AuCo2Ta [P4/mmm]
functional: r2SCAN
energy above hull: 107 meV/atom
cohesive energy: 5.20 eV/atom
states at Fermi level: 0.34 per eV per atom
unenhanced Sommerfeld coefficient: 3.20 mJ/(mol K²)
density: 14.97 g/cm³
formation energy with spin-orbit coupling: -0.028 eV/atom

RhSr2LiO6 [Fm-3m]
functional: r2SCAN
energy above hull: 53 meV/atom
cohesive energy: 4.62 eV/atom
states at Fermi level: 0.29 per eV per atom
unenhanced Sommerfeld coefficient: 6.8 mJ/(mol K²)
density: 5.26 g/cm³

Ru6YP4 [P-6m2]
functional: r2SCAN
energy above hull: 5 meV/atom
cohesive energy: 5.86 eV/atom
states at Fermi level: 0.38 per eV per atom
unenhanced Sommerfeld coefficient: 10.0 mJ/(mol K²)
density: 8.88 g/cm³

Nb5B6 [Cmmm]
functional: r2SCAN
specific heat at 300 K: 0.377 J/(g K)
electrons part of heat capacity: 2 J/(mol K)